DFT results

formula & symmetry & method & remark & result \\
\hline
Bi₂RuO₅ & C2/c, No. 15 & r²SCAN+rVV10 & - & volume of the conventional unit cell 406.7 Å³; number of formula units Z 4 \\
rhombohedral Bi & - & revPBE & - & volume of the conventional unit cell (hexagonal axes, 6 atoms) 230.4 Å³; volume per atom 38.40 Å³ \\
SrRuCuZn & R3m, No. 160 & r²SCAN & - & volume of the conventional unit cell (hexagonal axes, 12 atoms) 253.9 Å³ \\
CaPdH₂ & Cmcm, No. 63 & r²SCAN & - & volume of the conventional unit cell 210.1 Å³; number of formula units Z 4 \\
CeRhNiSnSb & P4/nmm & r²SCAN & doubtful: the cell isn't fully relaxed & volume of the conventional unit cell (Z = 2) 202.1 Å³ \\
Th3P4-type Th₃Sb₄ & - & r²SCANh & - & volume of the conventional unit cell (Z = 4) 843.4 Å³ \\
RuRhAl & P3m1 & GGA-PBEsol & - & volume of the conventional unit cell (Z = 1) 40.60 Å³ \\
Ti₃MoGa₂ & P4/mmm, No. 123 & r²SCAN & - & volume of the conventional unit cell 94.44 Å³; number of atoms in the cell 6 \\
LaRhGa₃ & I4mm, No. 107 & PET-OMat-S (machine-learned potential) & - & volume of the conventional unit cell (10 atoms) 202.1 Å³ \\
WRu & P-6m2 & SCAN & - & volume of the conventional unit cell (2 atoms) 28.61 Å³ \\
9R-ZnS & - & GGA-PBE & - & volume of the conventional unit cell (hexagonal axes) 362.3 Å³; number of formula units Z 9 \\
gray As & R-3m & LDA & - & volume of the conventional unit cell (hexagonal axes) 122.0 Å³; number of atoms in the cell 6; volume per atom 20.33 Å³ \\